Computed values

Zn5Bi [P6/mmm] was studied in DFT-r2SCAN, where its EFG V_zz (Bi) equals -26.2 ×10²¹ V/m², its η_Q(Bi) equals 0.00, its Bi quadrupolar coupling magnitude equals 267 MHz and its highest-frequency Bi NQR line equals 44.6 MHz.
the magnesium selenide (100)/RbTmS2(10-11) heterointerface was studied in r2SCAN+rVV10 with HSE06 band edges (remark: 4f levels left out), where its band offset VBM(MgSe) − VBM(RbTmS2) equals 0.869 eV and its band offset CBM(MgSe) − CBM(RbTmS2) equals 0.224 eV.
RaCr2VO6 [Cmcm] was studied in r2SCAN+U, where its net magnetic moment μ equals 0.00 μB/atom.
Within DFT-r2SCAN, MnCo2Zn2 [R-3m] is found to have a K_0 of 136 GPa.
TiNbSe4 [P2/m] was studied in r2SCAN+rVV10, where its EFG V_zz (Ti) equals -3.19 ×10²¹ V/m², its η_Q(Ti) equals 0.24, its Ti quadrupolar coupling magnitude equals 19.1 MHz, its highest-frequency Ti NQR line equals 4.06 MHz, its EFG V_zz (Nb) equals -6.47 ×10²¹ V/m² and its η_Q(Nb) equals 0.16.
Within DFT-r2SCAN, La2AgSn3 [Fmmm] is found to have a 5d-projected local density of states at the Fermi level per eV per lanthanum atom of 0.65, a 4f-projected local density of states at the Fermi level per eV per lanthanum atom of 0.066, a 4d-projected local density of states at the Fermi level per eV per silver atom of 0.039, a 5s-projected local density of states at the Fermi level per eV per tin atom of 0.026 and a 5p-projected local density of states at the Fermi level per eV per tin atom of 0.14.
Within DFT-r2SCAN, TiW3P4 [Pm] is found to have a Fermi-level density of states g(E_F) in the presence of SOC of 0.50 per eV per atom and a cohesive energy including spin-orbit coupling of 5.72 eV per atom.
Within DFT-r2SCAN, Hg4LaCd [P4/mmm] (lattice fixed to that of Mg4LaCd) is found to have a lowest zone-center optical phonon frequency (negative if imaginary) of 27.80 cm⁻¹.